DFT results

Compound & Space group & System & Theory & Result \\
\hline
orthorhombic Ba4Mn2O7 & Cmce & at 300 K & r²SCAN+U & frequency below which heat is carried in 100 nm grains (50%) 61 cm-1; frequency below which heat is carried in 100 nm grains (90%) 219 cm-1 \\
Lu3AlO6 & R-3 & at 300 K & r²SCAN & frequency below which heat is carried in 100 nm grains (50%) 73 cm-1; frequency below which heat is carried in 100 nm grains (90%) 153 cm-1 \\
tetragonal MgCN2 (magnesium carbodiimide) & I-42d & at 300 K & r²SCAN & frequency below which heat is carried in 100 nm grains (50%) 89 cm-1 \\
orthorhombic Cu2CdSnTe2Se2 & Fmm2 & at 300 K & r²SCAN+rVV10 & frequency below which heat is carried in 100 nm grains (50%) 35 cm-1; frequency below which heat is carried in 100 nm grains (90%) 83 cm-1 \\